DFT results

Formula	Method	Vibrational entropy S_vib at T = 50 K [J/(mol K)]	Vibrational entropy S_vib at T = 100 K [J/(mol K)]	Vibrational entropy S_vib at T = 200 K [J/(mol K)]	Vibrational entropy S_vib at T = 298 K [J/(mol K)]	Vibrational entropy S_vib at T = 600 K [J/(mol K)]	Vibrational entropy S_vib at T = 1000 K [J/(mol K)]
pyrochlore-type indium disilicate (In2Si2O7)	r2SCAN	12	38	103	167	320	450